First-principles data

iron technetium chloride Fe2TcCl8 in No. 12
functional: r2SCAN+U+rVV10 shifted to the HSE06 gap
calculated blueshift of the absorption onset from the bandgap: 0.05 eV
energy at which direct absorption first reaches 10 per micrometre: 1.74 eV
direct-transition absorption coefficient α(589 nm): 0.73 per μm
ideal solar cell efficiency η (thickness L = 0.5 μm, direct absorption): 18.8 %

barium zinc chloride BaZnCl4 in No. 60
functional: r2SCAN+rVV10
elastic constant C44: 8.4 GPa
elastic constant C55: 17.0 GPa
elastic constant C66: 13.2 GPa

LaAlB2O6 in No. 148
functional: r²SCAN
calculated bandgap: 5.24 eV

Al2MgGeN4 in No. 121
functional: SG4
volume per atom: 11.0 A^3/atom

Sr2Rh4Sb3As in P-4m2
functional: r²SCAN
electron occupation of the 4d subshell per rhodium atom: 8.5
occupied Rh 4d band center relative to the Fermi level: -2.61 eV
electron occupation of the 5s subshell per antimony atom: 1.6
occupied Sb 5s band center relative to the Fermi level: -10.14 eV
electron occupation of the 5p subshell per antimony atom: 3.5
occupied Sb 5p band center relative to the Fermi level: -3.70 eV

CsTlSiTeSe2 in C2/m
functional: r2SCAN+rVV10
electric field gradient (EFG) V_zz at cesium nuclei: 3.95 ×10²¹ V/m²
η_Q(Cs): 0.67
absolute value of eQV_zz/h at the cesium nucleus: 0.327 MHz
highest pure quadrupole resonance frequency of cesium: 0.067 MHz
electric field gradient (EFG) V_zz at thallium nuclei: 17.5 ×10²¹ V/m²
η_Q(Tl): 0.90

ordered In0.5Ga0.5S0.5Te0.5 in No. 160, two-dimensional crystal, number of layers: 2
functional: rVV10
energy of cleavage: 0.37 J/m2

intermetallic Ba2SrPt2 in No. 127
functional: r²SCAN
CIELAB lightness: 67
a* (CIELAB colour): -3
CIELAB yellow-blue coordinate b*: -4
CIE 1976 a,b chroma: 5